TiTaO4 (Cmmm, no. 65) by GGA-PBEsol -> unit cell volume (12 atoms) 133.0 Å³, volume per atom 11.08 Å³
Ti3Ni2Al (P4/mmm, no. 123) by r2SCAN meta-GGA -> unit-cell volume 85.83 Å³, number of atoms in the cell 6
Cd3Zn4Te7 (Cm, no. 8) by SevenNet-l3i5 (machine-learned potential) -> unit-cell volume (28 atoms) 906.0 Å³
Mg2AsBr (R3m, no. 160) by PBE+D3(BJ) -> volume of the unit cell (hexagonal axes) 335.4 Å³, number of formula units Z 3, volume per atom 27.95 Å³
Co6NiPt (P-6m2) by r2SCAN meta-GGA -> unit cell volume (Z = 1) 90.88 Å³, volume per atom 11.36 Å³
HfZrN2 (P-6m2, no. 187) by GGA-PBEsol -> conventional cell volume 46.33 Å³, number of formula units Z 1, volume per atom 11.58 Å³
WMoF6 (P31c, no. 159) by r2SCAN meta-GGA -> conventional cell volume (16 atoms) 224.0 Å³
RhPdPbSb (P3m1, no. 156) by GGA-PBEsol -> unit cell volume 80.36 Å³, number of formula units Z 1
kotoite (magnesium orthoborate) by r2SCAN meta-GGA -> volume of the conventional unit cell 203.9 Å³, number of formula units Z 2, volume per atom 9.270 Å³
lanthanum fluoride (Pnma, no. 62) by PET-OMAD-S (machine-learned potential) -> conventional cell volume 241.8 Å³, number of atoms in the cell 16, volume per atom 15.11 Å³
Zr2Tl2C (P-3m1, no. 164) by r2SCAN meta-GGA -> cell volume 99.80 Å³, number of atoms in the cell 5
MnPt2Ni4 (P-1) by MACE-MPA-0 (machine-learned potential) -> volume of the unit cell 90.09 Å³, number of atoms in the cell 7
Li4FeO5 (I4/m, no. 87) by r2SCAN+U -> volume of the conventional unit cell (Z = 2) 165.4 Å³
MnOsAl (P4/nmm, no. 129) by HSE12 -> cell volume 74.61 Å³, number of formula units Z 2
KAlAs2O7 (P-1, no. 2) by r2SCAN+rVV10 -> conventional cell volume 289.3 Å³, number of formula units Z 2
PbBi (Pm-3m, no. 221) by rSCAN -> conventional cell volume 62.96 Å³, number of atoms in the cell 2